InP
functional: r²SCAN
unit cell volume (8 atoms): 205.7 Å³
volume per atom: 25.71 Å³

TaNi4Al3 (R-3m)
functional: r2SCAN+rVV10
unit cell volume (hexagonal axes): 296.9 Å³
number of formula units Z: 3
volume per atom: 12.37 Å³

double perovskite Ba2ScTaO6
functional: GGA-PBEsol
unit cell volume: 551.8 Å³
number of formula units Z: 4
volume per atom: 13.80 Å³

ordered Mg0.2Cd0.8Se (I-4m2)
functional: GGA-PBEsol
unit cell volume (20 atoms): 554.3 Å³

Cu2ZnSiTe2Se2 (C2)
functional: r2SCAN+rVV10
unit cell volume (16 atoms): 375.0 Å³

UCo2Ge2 (P4/mmm)
functional: GGA-PBEsol
unit cell volume (Z = 2): 151.4 Å³
volume per atom: 15.14 Å³

Sr4In5La (P4/mmm)
functional: MACE-MPA-0 (machine-learned potential)
unit cell volume: 334.4 Å³
number of atoms in the cell: 10
volume per atom: 33.44 Å³

MnFeCo6 (P4/mmm)
functional: SevenNet-l3i5 (machine-learned potential)
unit cell volume (Z = 1): 85.87 Å³

Bi2MgS4 (Fd-3m)
functional: r2SCAN+rVV10
unit cell volume (Z = 8): 1448 Å³

CsPtTlP2 (Cmcm)
functional: r2SCAN+rVV10
unit cell volume (20 atoms): 558.0 Å³

ordered In0.75Al0.25P (P-4m2)
functional: DFT-LDA
unit cell volume (8 atoms): 188.4 Å³

Hf3TiS8 (P2/m)
functional: PBE+D3(BJ)
unit cell volume: 249.6 Å³
number of formula units Z: 1

Rb3KH4 (Cmmm)
functional: HSE
unit cell volume: 418.8 Å³
number of formula units Z: 2
volume per atom: 26.18 Å³

Mo4GaGeC2 (P-6m2)
functional: r²SCAN
unit cell volume (8 atoms): 106.2 Å³

Ni2Cu7 (Immm)
functional: PET-OMat-S (machine-learned potential)
unit cell volume: 207.2 Å³
number of atoms in the cell: 18

stannite Cu2CdSnS4
functional: vdW-DF3-opt2
unit cell volume (Z = 2): 339.8 Å³
volume per atom: 21.24 Å³

cubic TaN
functional: GGA-PBEsol
unit cell volume (8 atoms): 83.94 Å³

Cu2Ga2SeTe3 (Cm)
functional: GGA-PBEsol
unit cell volume: 817.0 Å³
number of formula units Z: 4

Cs2AgYCl6 (Fm-3m)
functional: r2SCAN+rVV10
unit cell volume (Z = 4): 1200 Å³

Rb2MnH4 (I4/mmm)
functional: r²SCAN
remark: not the ground state; doubtful: it relaxed to a cell whose proportions differ from the given one's by over 8%
unit cell volume: 241.6 Å³
number of formula units Z: 2

SrPdZn2Sn (Imm2)
functional: r²SCAN
unit cell volume (Z = 2): 219.7 Å³

rock-salt BaTe (Fm-3m)
functional: WC
unit cell volume (8 atoms): 334.4 Å³

TlRa2NbO6 (Fm-3m)
functional: HSE
unit cell volume: 609.6 Å³
number of formula units Z: 4

chalcopyrite CuBSe2
functional: r2SCAN+rVV10
unit cell volume: 267.7 Å³
number of formula units Z: 4